Simulation summary

Task: estimate the r²SCAN+rVV10 result for Gd4Po3S4 (space group C2/m).
Answer: energy separation to the next valence band of the same spin 0.32 eV

Task: estimate the r²SCAN+rVV10 result for Cs2Y2PaS6 (space group C2/m).
Answer: energy separation to the next valence band of the same spin 2.32 eV and energy spacing ΔE between the α- and β-spin valence-band tops 2.33 eV

Q: What does r²SCAN+U give for neptunite (Ti2Fe2LiNa2KSi8O24)?
A: The energy separation to the next valence band of the same spin is 0.00 eV and the energy spacing ΔE between the α- and β-spin valence-band tops is 1.29 eV.

Q: What does r²SCAN+rVV10 give for Al4InSe7 (space group Pmn2_1)?
A: The energy separation to the next valence band of the same spin is 0.00 eV.

Q: What does r²SCAN+U give for AlCoF6 (space group P-1)?
A: The energy separation to the next valence band of the same spin is 0.28 eV.

Task: estimate the r²SCAN result for EuSrH2Cl2 (space group P4mm).
Answer: energy separation to the next valence band of the same spin 0.00 eV

Task: estimate the r²SCAN+U result for CoZnP2O7 (space group C2).
Answer: energy separation to the next valence band of the same spin 0.16 eV

Task: estimate the r²SCAN result for NbRb3F6 (space group P-1).
Answer: energy separation to the next valence band of the same spin 0.00 eV